Simulation summary

| Crystal | Symmetry | Method | Remark | Result |
|---|---|---|---|---|
| CrMnPGe | P3m1 | GGA-PBEsol | not the ground state | net moment m per formula unit 1.45 μ_B |
| ZrVO4 | I41/a | r2SCAN+U | the magnetic order is undecided | net moment per formula unit 1.00 μB |